Simulation summary

| crystal | symmetry | case | functional | remark | result |
|---|---|---|---|---|---|
| HfSiO₄(110) grown on c-BN(110) | - | - | r2SCAN+rVV10 | - | work of separation 1.71 J m-2; shortest nearest-neighbor distance across the interface 1.49 Å; potential step due to the interface dipole -1.16 eV |
| CdZn₃Se₄ | Amm2 | hole transport | HSE06+SOC | - | peak relaxation-time-normalized power factor at 300 K with S at least 100 μV K⁻¹ in absolute value 6.5 ×10¹⁰ W/(m K² s) |
| sulvanite-type copper vanadium telluride | - | F(Te), in the growth limit that most favours this defect | r2SCAN+rVV10 with HSE06 band edges | - | formation energy in the +1 charge state with the Fermi level at the valence band maximum 1.89 eV; formation energy in the 0 charge state with the Fermi level at the valence band maximum 2.25 eV; formation energy in the -1 charge state with the Fermi level at the valence band maximum 2.99 eV |
| Ho₃Al₂(001) surface | P4₂/mnm | Al-terminated, with Ho beneath | r2SCAN | - | electron work function 3.33 eV |
| Hf3Pt4Sb4 | I-42m | - | r2SCAN | - | ΔE_hull 0.0 meV/atom; crystal binding energy relative to isolated atoms 5.69 eV/atom; volumetric mass density 11.87 g/cm^3; formation energy E_f calculated with spin–orbit coupling (SOC) -0.952 eV/atom |
| SrAu₄Zn₆ | P-6m2 | - | the Boltzmann equation for a metal (on r2SCAN's electron-phonon coupling, with PBEsol's spin-orbit correction) | - | electron λ_mfp (300 K, r2SCAN, any SOC correction applied) 6.1 nm; resistivity due to electron-phonon scattering at 300 K 24.05 micro-ohm cm; r2SCAN resistivity of a square wire of width 8 nm at 300 K, including any spin-orbit correction 23.6 micro-ohm cm; τ_Drude (300 K, r2SCAN, SOC-corrected where applicable) 7.4 fs; resistivity anisotropy ρ_max/ρ_min (r2SCAN, with any spin-orbit correction) 2.15; lowest principal value of ρe-ph at 300 K from r2SCAN with any correction for spin-orbit interaction 15.49 micro-ohm cm |
| T2-phase Ta₅GeB₂ | - | - | r2SCAN | - | N_5d(EF) of Ta in states/(eV·Ta atom) 0.42; N_4s(EF) of Ge in states/(eV·Ge atom) 0.012; N_4p(EF) of Ge in states/(eV·Ge atom) 0.046; N_2p(EF) of B in states/(eV·B atom) 0.069 |
| Fe2CoNi4W | P4/mmm | 2 + 2 superlattice | PBEsol | - | volumetric mass density 11.08 g/cm^3; mean nearest-neighbour distance 2.459 Å; a 3.477 Å; c 14.60 Å; mean bond length at the W site for 12-fold coordination 2.523 Å; mean bond length at the Co site for 12-fold coordination 2.478 Å |
| ZrSSe | P2₁/m | +1.5% (100) biaxial strain | optPBE-vdW | - | minimum optical phonon frequency ω_min at the Γ point (imaginary modes negative) 59.69 cm^-1 |
| In₅AlAs₂Sb₄ | P3m1 | +2% (0001) biaxial strain | r2SCAN+SOC | - | volume per atom 32.8 Å3/atom |
| Sr2Sn3O8 | P63mc | - | r2SCAN | - | maximum longitudinal piezoelectric stress coefficient 0.28 C/m2; largest longitudinal piezoelectric charge coefficient 5.5 pC/N; maximum piezoelectric strain constant in shear 13.7 pC/N; hydrostatic charge coefficient dh (absolute value) 0.5 pC/N; largest longitudinal open-circuit electric field per unit uniaxial stress 67.3 mV m/N; highest thickness coupling coefficient k_t² 0.7 % |
| Sc₂Ni₃Ga₅(061) surface | Cmc2₁ | non-spin-polarized | r2SCAN | - | surface formation energy 1.46 J m-2 |
| LiAgGa₂Se₄ | I-4 | - | r2SCAN | - | C16 -0.9 GPa |
| Ba₂Mg₃F₁₀ | C2/m | Li(Mg), Wyckoff position 4i (0.32, 0, 0.98), at the chemical potential limit that most favours the defect | r2SCAN with HSE06 band edges | further charges may be stable | formation energy in the 0 charge state with the Fermi level at the valence band maximum 0.43 eV; formation energy in the -1 charge state with the Fermi level at the valence band maximum 3.19 eV |
| Ga₅As₃Se₃ | Pmm2 | Se(Ga), Wyckoff site 2h, x = 0.5, y = 0.17, z = 0.5, growth conditions giving the lowest defect formation energy | r2SCAN+rVV10 with HSE06 band edges | - | formation energy in the +1 charge state with the Fermi level at the valence band maximum 2.36 eV; formation energy in the 0 charge state with the Fermi level at the valence band maximum 2.82 eV; formation energy in the -1 charge state with the Fermi level at the valence band maximum 3.38 eV; formation energy in the -2 charge state with the Fermi level at the valence band maximum 5.02 eV; formation energy in the -3 charge state with the Fermi level at the valence band maximum 6.59 eV |
| BaZn₂Ga₃ | P6/mmm | - | r2SCAN | - | plasma frequency 6.85 eV; √⟨v_F²⟩ 10.3 ×10⁵ m/s; resistivity–mean free path product (ρλ) 11.4 ×10⁻¹⁶ Ω m²; ωp,min 6.64 eV; largest intraband plasma frequency 7.25 eV; ρλ along the most favorable axis 10.6 ×10⁻¹⁶ Ω m² |